amorphous Al42Si36Y15Ti7 oxynitride with 31% N; HSE06 (remark: a learned potential made the glass); calculated Eg including tail states: 3.648 eV
amorphous 63.9SiO2-22.4Ta2O5-13.6Sc2O3 (mol%); HSE06 (remark: a learned potential made the glass); calculated Eg including tail states: 5.205 eV